Compound	Symmetry	Theory	Result
Rb₂Ni₃Se₄	Fmmm, #69	DFT (r2SCAN)	conventional cell volume 899.3 Å³; number of formula units Z 4; volume per atom 24.98 Å³
CsGeSbI₆	P312, #149	DFT-PBEsol	conventional cell volume (9 atoms) 435.7 Å³
LiThSnSb	P4/nmm	r2SCAN+rVV10	conventional cell volume (8 atoms) 204.2 Å³; volume per atom 25.52 Å³
Hg₄Ti₂Te₃S	P3̄m1, #164	DFT (r2SCAN)	conventional cell volume 1062 Å³; number of atoms in the cell 40
tetragonal BaO2	I4/mmm	hybrid DFT (HSE06)	conventional cell volume 99.30 Å³; number of atoms in the cell 6
lanthanum diantimonide	Cmce, #64	r2SCAN+rVV10	conventional cell volume 736.3 Å³; number of formula units Z 8
magnesium acetylide	C2/m, #12	PET-OMAD-S (machine-learned potential)	conventional cell volume (12 atoms) 142.6 Å³
Rb₄CaP	P4/nmm, #129	DFT (r2SCAN)	conventional cell volume (Z = 2) 737.3 Å³
RhIn₃	P4₂/mnm, #136	DFT (r2SCAN)	conventional cell volume 355.0 Å³; number of formula units Z 4
MgBeZn₂Te₄	Pm, #6	DFT (r2SCAN)	conventional cell volume 224.8 Å³; number of atoms in the cell 8; volume per atom 28.09 Å³
CdHg₂Zn₂Se₅	R3m, #160	MS-PBEl	conventional cell volume (hexagonal axes) 811.0 Å³; number of atoms in the cell 30
Fe₂NbSn	Fm3̄m, #225	DFT-PBEsol	conventional cell volume 226.1 Å³; number of formula units Z 4
CdZn₄O₅	Immm, #71	MACE-MPA-0 (machine-learned potential)	conventional cell volume 217.7 Å³; number of formula units Z 2; volume per atom 10.88 Å³
Cu3SbTe4	I-42m	vdW-DF3-opt1	conventional cell volume 443.1 Å³; number of formula units Z 2
Rb₂Ag₂HfO₄	C222, #21	DFT-PBEsol	conventional cell volume 369.3 Å³; number of formula units Z 2; volume per atom 20.52 Å³
ZrIrCu	Cmcm, #63	MACE-MPA-0 (machine-learned potential)	conventional cell volume 201.5 Å³; number of atoms in the cell 12; volume per atom 16.79 Å³
In₃Ga₂Sb₅	R3m, #160	PET-OMAD-S (machine-learned potential)	conventional cell volume (hexagonal axes) 964.8 Å³; number of atoms in the cell 30
CsNa2Li9Si12O30	P-1	r2SCAN+rVV10	conventional cell volume (54 atoms) 701.5 Å³; volume per atom 12.99 Å³
Ta₅Si₂Sb	I4/mcm, #140	r2SCAN+rVV10	conventional cell volume 534.1 Å³; number of formula units Z 4; volume per atom 16.69 Å³
HfNb₂Mo	P4/mmm, #123	rMS-RPBEl	conventional cell volume (4 atoms) 72.52 Å³
MoMnIrSi	F4̄3m, #216	DFT-PBEsol	conventional cell volume (Z = 4) 209.7 Å³
Ni₆Zn₂N	Fm3̄m, #225	hybrid DFT (HSE06)	conventional cell volume (Z = 4) 380.9 Å³
BiRu₂AsO₆	R3, #146	MACE-MPA-0 (machine-learned potential)	conventional cell volume (hexagonal axes) 383.7 Å³; number of formula units Z 3
alpha-quartz germanium dioxide	P3₁21, #152	PET-MAD-S 1.6+D3(BJ) (machine-learned potential)	conventional cell volume (Z = 3) 120.6 Å³
Na₂AgAuTe₂	P6̄m2, #187	WC	conventional cell volume (6 atoms) 156.0 Å³; volume per atom 25.99 Å³
LaNiAs	P6₃/mmc, #194	DFT-PBEsol	conventional cell volume (Z = 4) 238.7 Å³
Ti₂NiZnC₂	P4mm, #99	DFT (r2SCAN)	conventional cell volume 66.84 Å³; number of formula units Z 1
zirconium disulfide	P2₁/c, #14	DFT (LDA)	conventional cell volume 230.8 Å³; number of formula units Z 4; volume per atom 19.23 Å³
SnSiGe₂	P3m1, #156	rev-vdW-DF2	conventional cell volume (12 atoms) 312.5 Å³
ZnO	F-43m	PET-OMAD-S (machine-learned potential)	conventional cell volume 94.35 Å³; number of formula units Z 4
MgCd₂Zn₂O₅	P1, #1	DFT (r2SCAN)	conventional cell volume 134.5 Å³; number of atoms in the cell 10
Pt₂CuAl	I4̄m2, #119	DFT (r2SCAN)	conventional cell volume 112.1 Å³; number of atoms in the cell 8; volume per atom 14.01 Å³